Computed values

Within DFT-r2SCAN, FeCaN₂ (space group P1̄) is found to have a theoretical density of 3.89 g/cm³ and a cohesion energy of 4.66 eV/atom.
NiSr₂SbO₆ (space group R3̄) was studied in DFT-r2SCAN, where its theoretical density equals 6.23 g/cm³, its energy above the lowest-energy combination of other phases equals 45 meV/atom, its cohesion energy equals 4.94 eV/atom and its DOS at the Fermi level equals 0.18 per eV per atom.
RuAc₆I₁₀ (space group P1̄) was studied in r2SCAN+rVV10, where its theoretical density equals 5.91 g/cm³, its energy above the lowest-energy combination of other phases equals 25 meV/atom, its cohesion energy equals 4.09 eV/atom and its DOS at the Fermi level equals 0.00 per eV per atom.
PtTi₃N (space group I4/mcm) was studied in DFT-PBE, where its theoretical density equals 8.49 g/cm³, its energy above the lowest-energy combination of other phases equals -44 meV/atom, its cohesion energy equals 6.56 eV/atom and its DOS at the Fermi level equals 0.62 per eV per atom.